Within DFT (PBE), RbSr2AsI2 (P-6m2, No. 187) is found to have a cell volume of 245.2 Å³, a number of atoms in the cell of 6 and a volume per atom of 40.86 Å³.
Within r2SCAN meta-GGA, CrCoIrPdPtZn3 (P4mm, No. 99) is found to have a cell volume of 108.5 Å³ and a number of atoms in the cell of 8.